DFT results

Compound	Space group	System	Theory	Sommerfeld parameter γ [mJ/(mol K²)]
Ta-Rh-Pt compound Ta3RhPt2	P4/mmm	-	PBEsol+DMFT	9.870
chromium titanium aluminum carbide (TiCr2AlC2)	P63/mmc	[11-20], [0001] shear strain component = +3.38%	PBEsol+DMFT	18.246
La2NiCuSi4 (lanthanum nickel copper silicide)	Amm2	-	PBEsol+DMFT	5.056
Ni-Ag compound Ni7Ag	Fm-3m	-	PBEsol+DMFT	173.12
TiAgB (titanium silver boride)	Cmcm	(100) biaxial strain, ε = -2.4%	PBEsol+DMFT	3.030
Ti2NbMoSe8 (titanium niobium molybdenum selenide)	Cm	(100) biaxial strain, ε = +1%	PBEsol+DMFT	36.04
HfMoVN3 (hafnium molybdenum vanadium nitride)	Imm2	-	PBEsol+DMFT	11.934
Ta2V2CrMn	P4mm	-	PBEsol+DMFT	14.586